Calculated properties

| crystal | symmetry | case | functional | remark | result |
|---|---|---|---|---|---|
| CsCl-type RuSi | - | conduction-band electrons | r2SCAN with spin–orbit coupling | The undoped crystal's own electrons and holes change the coefficient by 10 μV/K or more up to 10²¹ per cm³ at 300 K, up to 10²¹ at 600 K and up to 10²¹ at 900 K, and the second set's often at heavier doping and lower temperature too. Those values hang on the overlap, and on giving electrons and holes the same relaxation time. HSE06 gives these bands no gap | (S²σ/τ)_max at T = 300 K 6.8 ×10¹⁰ W/(m K² s); (S²σ/τ)_max at T = 600 K 9.0 ×10¹⁰ W/(m K² s); (S²σ/τ)_max at T = 900 K 6.8 ×10¹⁰ W/(m K² s) |
| sodium zinc zirconium fluoride NaZnZr2F11 | C2/m | conduction-band electrons | HSE06 with spin–orbit coupling | The electrons are so heavy that they may hop rather than move in bands, which the calculation assumes | (S²σ/τ)_max at T = 300 K 17 ×10¹⁰ W/(m K² s); (S²σ/τ)_max at T = 600 K 17 ×10¹⁰ W/(m K² s); (S²σ/τ)_max at T = 900 K 14 ×10¹⁰ W/(m K² s) |
| Bi2AgSe3Cl | P2_1/m | conduction-band electrons | HSE06 with spin–orbit coupling | - | largest ratio of power factor to scattering time at 300 K with a thermopower of at least 100 μV/K in magnitude 6.9 ×10¹⁰ W/(m K² s) |
| Rb2N3I | P4/mbm | conduction-band electrons | HSE06 with spin–orbit coupling | - | (S²σ/τ)_max at T = 300 K 6.1 ×10¹⁰ W/(m K² s); (S²σ/τ)_max at T = 600 K 14 ×10¹⁰ W/(m K² s); (S²σ/τ)_max at T = 900 K 23 ×10¹⁰ W/(m K² s) |